Computed values

* MoIr intermetallic (Pnma): DFT (LDA) density of states within about 0.4 eV of the Fermi level 0.793 states/eV per atom
* MgRh$_{6}$Si$_{4}$ (magnesium rhodium silicide) (P$\bar{6}$m2): DFT-r2SCAN density of states within about 0.4 eV of the Fermi level 0.361 states/eV per atom
* Ti$_{2}$VSi$_{2}$ (titanium vanadium silicide) (P4/mbm): AM05 density of states within about 0.4 eV of the Fermi level 0.614 states/eV per atom
* MgTi$_{2}$Pt$_{2}$ intermetallic (P4/mbm): r2SCAN+SOC density of states within about 0.4 eV of the Fermi level 0.627 states/eV per atom
* Ti4ZnGeC2 (P-6m2), F substituting for C, 1 in 8: DFT-HSE06 density of states within about 0.4 eV of the Fermi level 0.331 states/eV per atom
* Hf$_{2}$Ge (hafnium germanide) (I4/mcm): DFT (LDA) density of states within about 0.4 eV of the Fermi level 0.456 states/eV per atom
* RhAl5 (I4/mcm), neutral Al vacancy (2-fold site), 48-atom cell: DFT-r2SCAN density of states within about 0.4 eV of the Fermi level 0.329 states/eV per atom
* Hf$_{2}$W$_{2}$C$_{3}$ (hafnium tungsten carbide) (P$\bar{1}$): DFT (LDA) density of states within about 0.4 eV of the Fermi level 0.381 states/eV per atom
* Sc$_{2}$Zn$_{3}$In$_{3}$ intermetallic (Pmmm): MS-PBEl density of states within about 0.4 eV of the Fermi level 0.451 states/eV per atom
* VW$_{3}$Cr$_{2}$B$_{4}$ (vanadium tungsten chromium boride) (C2): DFT-HSE06 density of states within about 0.4 eV of the Fermi level 0.335 states/eV per atom
* Zr2WReS8 (Pmm2), +4.5% shear strain between [100] and [001]: DFT (LDA) density of states within about 0.4 eV of the Fermi level 0.422 states/eV per atom
* Cu$_{4}$Ag$_{3}$In$_{3}$Sn$_{2}$ intermetallic (R3m), with the lattice vectors of Au$_{4}$Ag$_{3}$In$_{3}$Sn$_{2}$: DFT-PBEsol density of states within about 0.4 eV of the Fermi level 0.375 states/eV per atom
* B$_{2}$CV$_{6}$ (R$\bar{3}$): WC density of states within about 0.4 eV of the Fermi level 0.788 states/eV per atom
* ZrHfGaC (zirconium hafnium gallium carbide) (P3m1): DFT-r2SCAN density of states within about 0.4 eV of the Fermi level 0.322 states/eV per atom
* Hf2ZrTi3N6 (C2/m), +1.6% uniaxial strain along [100]: HSE03+SOC density of states within about 0.4 eV of the Fermi level 0.334 states/eV per atom, energy relative to the unstrained cell 3.189 meV/atom, uniaxial stress, positive in tension 6.042 GPa
* TaSe2 (C2/m): r2SCAN+D3(BJ) density of states within about 0.4 eV of the Fermi level 0.490 states/eV per atom
* Hf$_{2}$CoPt intermetallic (P2$_{1}$/m): DFT-r2SCAN density of states within about 0.4 eV of the Fermi level 0.685 states/eV per atom
* Sr$_{5}$CaAg$_{4}$Zn$_{2}$ intermetallic (C2/m), at 4 GPa: DFT-r2SCAN density of states within about 0.4 eV of the Fermi level 0.683 states/eV per atom
* Zr$_{2}$Ti$_{3}$Al intermetallic (P$\bar{6}$2c), neutral Al antisite on the Zr site, supercell size: 36 atoms: SCAN+rVV10 density of states within about 0.4 eV of the Fermi level 1.120 states/eV per atom
* Nb$_{4}$MoSi (niobium molybdenum silicide) (Cmmm): HISS density of states within about 0.4 eV of the Fermi level 0.424 states/eV per atom, highest zone-centre vibration of the computed cell 344.2 cm⁻¹, energy of mixing from Nb5Si and Mo5Si in the Cmmm structure -26.48 meV/atom
* Pd10CdGaAs2 (Pmmm), -1% biaxial strain in the (100) plane: DFT-r2SCAN density of states within about 0.4 eV of the Fermi level 0.297 states/eV per atom, energy relative to the unstrained cell 1.908 meV/atom, mean in-plane stress, positive in tension -1.925 GPa
* Y8C3N (R-3m), neutral Y vacancy (next to 2 C and 1 N), 24-atom cell: DFT-r2SCAN density of states within about 0.4 eV of the Fermi level 0.672 states/eV per atom
* HfV2MoN2 (Imm2): SG4 density of states within about 0.4 eV of the Fermi level 0.645 states/eV per atom
* Ir$_{8}$Li$_{3}$ZnGe$_{4}$ (iridium lithium zinc germanide) (I4/mmm): DFT-PBEsol density of states within about 0.4 eV of the Fermi level 0.238 states/eV per atom, shear modulus (Hill average) 90.77 GPa, Young's modulus (Hill average) 237.4 GPa, elastic constant C11 359.1 GPa, elastic constant C12 158.2 GPa, elastic constant C13 121.9 GPa